DFT results

| formula | symmetry | case | theory | remark | result |
|---|---|---|---|---|---|
| Ca2RhGaN | P4/mmm | - | PET-OMat-S (machine-learned potential) | - | formation energy from the elements -0.58 eV per atom |
| Rh3SnB | R-3m | - | r2SCAN | - | rhodium 4d density of states at the Fermi energy per eV per rhodium atom 0.81; tin 5s density of states at the Fermi energy per eV per tin atom 0.13; tin 5p density of states at the Fermi energy per eV per tin atom 0.18; boron 2p density of states at the Fermi energy per eV per boron atom 0.086 |
| SrMg3 | R-3m | - | r2SCAN | - | Drude plasma frequency 4.30 eV; rms Fermi velocity ⟨v_F²⟩^(1/2) 5.76 ×10⁵ m/s; resistivity–mean free path product (ρλ) 17.0 ×10⁻¹⁶ Ω m²; lowest Drude plasma frequency 4.15 eV; largest principal plasma frequency 4.58 eV; ρλ along the most favorable axis 14.8 ×10⁻¹⁶ Ω m² |
| Ca5In6Mg | Immm | - | r2SCAN | - | interband imaginary permittivity ε″ at 3 eV 9.3; interband imaginary permittivity ε″ at 5 eV 4.3 |
| Sn5SbSe4 | I4/m | - | r²SCAN+rVV10 | - | Drude plasma frequency 3.19 eV; rms Fermi velocity ⟨v_F²⟩^(1/2) 5.69 ×10⁵ m/s; resistivity–mean free path product (ρλ) 30.7 ×10⁻¹⁶ Ω m²; lowest Drude plasma frequency 2.94 eV; largest principal plasma frequency 3.63 eV; ρλ along the most favorable axis 26.6 ×10⁻¹⁶ Ω m² |
| AuGa | P2_1/m | - | optPBE-vdW | doubtful: it relaxed to a cell whose proportions differ from the given one's by over 8% | N(E) within ~0.2 eV of E_F 0.303 states/eV per atom; average electron speed at the Fermi level 9.870 10⁵ m/s |
| BaO3Zn2 | Cmc2_1 | - | r²SCANh, of the electrons alone, at long wavelengths | - | linear birefringence 0.030; refr. index 1.937 |
| monoclinic zirconia | - | migration of the Ge interstitial, net charge +4 | HSE06 | this method missed its lab check | (1 0 0) in-plane migration barrier 2.69 eV |
| B3Ba6BiS12 | P2_1/c | - | optB88-vdW | - | formation energy from the elements -1.57 eV per atom |
| Y2NiRh4As3 | P-4m2 | - | r2SCAN | - | J_s 0.048 T; DOS spin polarization at E_F -31 % |
| Co2S6Ta9 | P-62m | Ni_Co, on 1 of 4 sublattice sites | r2SCAN | - | a 10.20 Å; cell parameter along the c axis 3.351 Å; ⟨d⟩ from the doped site to its 6 NNs 2.499 Å; change in average atomic volume -0.082 % |
| Mg2Mn3Mo5N10 | R3m | - | HSE06 | - | computed band gap 1.08 eV |